First-principles data

At the hybrid DFT (HSE06) level, monoclinic Al2CuBr8 (space group #12) shows a computed E_gap of 2.09 eV.

According to hybrid DFT (HSE06), Ca6P2N (space group P21/c) has a computed E_gap of 0.13 eV.

According to M05, monoclinic Au2Li2SeS (space group #12) (2 + 2 superlattice) has a computed E_gap of 2.86 eV.

At the DFT (r2SCAN) level, Cr2Ni9Rh (space group P4/mmm) shows a computed E_gap of 0.00 eV.

At the hybrid DFT (HSE06) level, triclinic V5Li4O10 (space group #1) shows a computed E_gap of 2.18 eV.

At the DFT (r2SCAN) level, monoclinic Nb3BiO9 (space group #11) shows a computed E_gap of 2.64 eV.

At the hybrid DFT (HSE06) level, monoclinic Au2Rb2Cs2PAs (space group #6) (on the lattice of Cs2Rb2Ag2PAs) shows a computed E_gap of 1.45 eV.

At the DFT (LDA) level, Sr2IrH5 (space group I4mm) (+1.2% uniaxial strain along [001]) shows a computed E_gap of 0.57 eV.